Calculations on rock-salt NaCl (Fm-3m) with PET-OMAD-S (machine-learned potential) yield an average linear CTE at room temperature of 37.06 10⁻⁶/K, a Grüneisen constant γ at room temperature of 1.550, a Cp (300 K) of 50.36 J/(mol K) and an absolute entropy at 298.15 K of 72.46 J/(mol K). In the lab, it shows a linear thermal expansion coefficient of 40 10⁻⁶/K (cubic, single crystal, 298 K), a Grüneisen parameter of 1.58 (high-temperature limit, thermal expansivity), a heat capacity of 50.51 J/(mol K) (298 K) and a standard entropy of 72.33 J/(mol K) (298 K).